First-principles data

V6CuPd (Pm-3, No. 200)
functional: r2SCAN
unit cell volume: 105.9 Å³
number of atoms in the cell: 8

CaPuO4 (R-3m, No. 166)
functional: SevenNet-l3i5 (machine-learned potential)
cell volume V (hexagonal axes, 18 atoms): 232.3 Å³

Si5C (I-4m2)
functional: OFR2
cell volume (12 atoms): 197.1 Å³
volume per atom: 16.43 Å³

In4Ga3P2As5 (R3m, No. 160)
functional: PET-OMAD-S (machine-learned potential)
cell volume (hexagonal axes): 1054 Å³
number of atoms in the cell: 42
volume per atom: 25.08 Å³

iron (I4/mmm, No. 139)
functional: MEAM (force field)
remark: doubtful
volume of the conventional unit cell: 23.55 Å³
number of atoms in the cell: 2
volume per atom: 11.77 Å³

ZrSnSi8C10 (R3m)
functional: GFN1-xTB (tight binding)
volume of the unit cell (hexagonal axes): 720.2 Å³
number of formula units Z: 3

wurtzite AlAs (P63mc)
functional: PBE
unit cell volume: 94.16 Å³
number of formula units Z: 2

CsRbLiSb (P21/m)
functional: SevenNet-l3i5+D3(BJ) (machine-learned potential)
remark: doubtful: it relaxed to a cell whose proportions differ from the given one's by over 8%
cell volume: 315.9 Å³
number of atoms in the cell: 8

Zr2AsF2 (P-3m1, No. 164)
functional: r2SCAN+rVV10
unit-cell volume: 79.60 Å³
number of atoms in the cell: 5

Sr2PdZn (R3m, No. 160)
functional: SevenNet-0 (machine-learned potential)
unit cell volume (hexagonal axes, Z = 3): 419.9 Å³

ordered Hf0.5Zr0.5O2 (R-3m, No. 166)
functional: PBEsol
unit-cell volume (hexagonal axes): 192.3 Å³
number of atoms in the cell: 18

TeSe (P4/mmm)
functional: PBEsol
volume of the conventional unit cell (Z = 1): 52.89 Å³

In2GaAlO6 (Cm, No. 8)
functional: MACE-MPA-0 (machine-learned potential)
cell volume (20 atoms): 245.1 Å³

ordered In0.75Al0.25P (Amm2, No. 38)
functional: LDA
cell volume V (16 atoms): 376.7 Å³

Nb6HgSn (Pm-3, No. 200)
functional: PBE
volume of the conventional unit cell: 149.8 Å³
number of atoms in the cell: 8

NaAsS2 (P21/c, No. 14)
functional: vdW-DF3-opt2
unit cell volume: 364.5 Å³
number of atoms in the cell: 16

Zr2FeH5 (I4cm, No. 108)
functional: r2SCAN
unit cell volume (Z = 4): 270.7 Å³

PbZn2Te3 (Imm2, No. 44)
functional: HSE06
cell volume V: 411.6 Å³
number of formula units Z: 2

PbSnCd2Se4 (R3m, No. 160)
functional: PBEsol
cell volume V (hexagonal axes, Z = 3): 594.3 Å³

Zn2Si2AsP3 (C2)
functional: PET-OMAD-S (machine-learned potential)
volume of the unit cell (16 atoms): 309.2 Å³

Ti3O (R-3c, No. 167)
functional: r2SCAN+D3(BJ)-ATM
volume of the unit cell (hexagonal axes, Z = 6): 322.7 Å³
volume per atom: 13.44 Å³

iridium trisilicide (P63mc, No. 186)
functional: PBE
volume of the conventional unit cell (Z = 2): 127.0 Å³
volume per atom: 15.88 Å³

Ge3Te4 (R-3m, No. 166)
functional: r2SCAN+rVV10
volume of the conventional unit cell (hexagonal axes, Z = 3): 571.2 Å³

antimony(III) oxide (P-3m1, No. 164)
functional: RPBE
unit cell volume: 74.55 Å³
number of formula units Z: 1
volume per atom: 14.91 Å³